DFT results

r²SCAN+D3(BJ)-ATM+SOC gives a substitutional Hf impurity at the K site (Hf(K)) in MgZn2-type Ag₂K (substituted fraction x = 1/12) (remark: doubtful: it includes the strain energy of another functional's geometry) an energy of substitution of 2.0 eV.

r2SCAN gives a substitutional Li impurity at the Zn site (Li(Zn)) in Zn₄PdHf (P6/mmm) (substituted fraction x = 1/24) an energy of substitution of 0.2 eV.

HSE06 predicts that a substitutional Bi impurity at the Y site (Bi(Y)) (12-fold site) in Y₈Te (P6̄2m) (substituted fraction x = 1/24) has an energy of substitution of -0.6 eV.

PET-OMAD-S (machine-learned potential) predicts that a substitutional Te impurity at the P site (Te(P)) (9-fold site) in IrTiP (P31m) (substituted fraction x = 1/9) has an energy of substitution of 3.1 eV.

r2SCAN predicts that a substitutional Ni impurity at the Zn site (Ni(Zn)) in InZnHf₄N₂ (P6̄m2) (substituted fraction x = 1/4) has an energy of substitution of 0.3 eV.

PBEsol gives a substitutional Mn impurity at the Ta site (Mn(Ta)) in AlNi₉Ta₂ (P4/mmm) (substituted fraction x = 1/8) an energy of substitution of -0.2 eV.

HSE06 gives S substituting for N (site 2 of 3) in Hf3Zr4N7 (R3) (1 in 14) (remark: doubtful: it includes the strain energy of another functional's geometry) an energy of substitution of 2.4 eV.

SCAN+rVV10 gives a substitutional Zr impurity at the Sc site (Zr(Sc)) (next to 5 As and 1 Te) in Sc₄As₃Te (Cmmm) (substituted fraction x = 1/16) (remark: doubtful: it includes the strain energy of another functional's geometry) an energy of substitution of 0.8 eV.

PET-OMat-S (machine-learned potential) gives Hg substituting for Au in Pd3AuZn4 (P4/mmm) (1 in 4) an energy of substitution of 0.8 eV.

PBEsol predicts that a substitutional Se impurity at the O site (Se(O)) (site 1 of 5) in MgBaTe₂O₇ (Ama2) (substituted fraction x = 1/28) (remark: doubtful: the cell isn't fully relaxed) has an energy of substitution of 2.8 eV.

r2SCAN gives Cl substituting for S in CdHg2SSe2 (Cm) (1 in 6) an energy of substitution of -0.2 eV.